Simulation summary

With DFT-LDA, we obtain for Pb2SnSe3 [Pmmn, orthorhombic] a cell volume V of 317.7 Å³ and a number of atoms in the cell of 12.

With PET-OMAD-S (machine-learned potential), we obtain for Nb4Au [I4/m, tetragonal] a cell volume V of 173.7 Å³, a number of formula units Z of 2 and a volume per atom of 17.37 Å³.

With GGA-PBEsol, we obtain for Fe8Co [I4/mmm] a cell volume V of 196.9 Å³, a number of formula units Z of 2 and a volume per atom of 10.94 Å³.

Calculations on Ag2CdSnS4 [Pm] with r2SCAN+rVV10 yield a cell volume V (8 atoms) of 194.8 Å³.

With r²SCAN, we obtain for Ga4As3P [P-43m, cubic] a cell volume V of 176.8 Å³, a number of formula units Z of 1 and a volume per atom of 22.10 Å³.

Calculations on Y3CTe [Cmcm] with GGA-PBEsol yield a cell volume V (20 atoms) of 451.7 Å³.

Calculations on BaAg5 [P6/mmm, hexagonal] with CHGNet 0.3.0 (machine-learned potential) yield a cell volume V (Z = 1) of 141.9 Å³.

With rev-vdW-DF2, we obtain for WSnS2Se2 [P3m1, trigonal] a cell volume V of 129.1 Å³ and a number of formula units Z of 1.